Simulation summary

Compound	Symmetry	Functional	Remark	Result
Ca₅N₂SeS	Cm	vdW-DF3-opt2	-	unit cell volume (18 atoms) 376.8 Å³
Tl₆SCl₄	P4/mnc	r2SCAN+rVV10	-	unit cell volume 633.2 Å³; number of formula units Z 2
KLaCl₄	P4/mmm	hybrid DFT (HSE06)	-	unit cell volume 176.8 Å³; number of atoms in the cell 6
Ba₃PbF₈	Pm-3m	BLYP	-	unit-cell volume 246.4 Å³; number of atoms in the cell 12; volume per atom 20.53 Å³
Cs₂TeI₆	Fm-3m	PET-OMAD-S (machine-learned potential)	-	unit cell volume (36 atoms) 1556 Å³; volume per atom 43.23 Å³
Cr₅MnRh₆	Cmmm	DFT-PBEsol	not the ground state; doubtful	volume of the conventional unit cell (Z = 2) 303.3 Å³
K2NiF4-type Ca₂SiO₄	-	rigid-ion Morse (force field)	-	unit-cell volume (14 atoms) 154.0 Å³
rhodochrosite (MnCO₃)	R-3c	DFT (r2SCAN)	-	unit-cell volume (hexagonal axes) 307.2 Å³; number of atoms in the cell 30
L12 Pt3Fe	Pm-3m	DFT (LDA)	not the ground state	cell volume V (Z = 1) 55.87 Å³; volume per atom 13.97 Å³
ordered Bi₂Se₀.₅S₂Te₀.₅	Cm	PBE+D3	-	cell volume V (20 atoms) 563.2 Å³
InAlPAs	R3m	MACE-MPA-0 (machine-learned potential)	-	volume of the unit cell (hexagonal axes) 298.3 Å³; number of formula units Z 3
Nb₂O₅	Pmmn	MACE-MPA-0 (machine-learned potential)	-	unit cell volume (14 atoms) 206.1 Å³
CsLiPdBr₆	F-43m	r2SCAN+rVV10	-	unit cell volume 1141 Å³; number of formula units Z 4
La₂YRhO₆	C2/c	DFT (r2SCAN)	-	cell volume 607.2 Å³; number of formula units Z 4
Li₃InTe₃	Cmc2₁	r2SCAN+rVV10	-	unit cell volume 796.6 Å³; number of formula units Z 4
NaSbSe₂	C2/c	DFT-PBEsol	-	unit-cell volume 409.9 Å³; number of atoms in the cell 16
AgSbSn2	P4/mmm	WC	-	cell volume V (Z = 1) 97.36 Å³; volume per atom 24.34 Å³
Sr3MoO6	P21/c	DFT-PBEsol	-	unit cell volume (20 atoms) 290.3 Å³
SnTiO₄	I4₁/amd	PET-MAD-S 1.6 (machine-learned potential)	-	unit cell volume (24 atoms) 289.5 Å³
Be₃Mn	Pm-3m	DFT (LDA)	-	volume of the conventional unit cell (Z = 1) 32.25 Å³; volume per atom 8.064 Å³
MgZnTe₂	P-4m2	MACE-MPA-0+D3(BJ) (machine-learned potential)	-	cell volume 123.6 Å³; number of formula units Z 1
LaAu4Sn	F-43m	DFT-PBEsol	-	cell volume V 500.4 Å³; number of atoms in the cell 24
Ba₃SO₆	Fm-3m	DFT (r2SCAN)	-	volume of the unit cell 588.8 Å³; number of formula units Z 4; volume per atom 14.72 Å³
ordered Ta₄Se₀.₅S₀.₅	C2/m	DFT (r2SCAN)	-	unit cell volume (120 atoms) 2242 Å³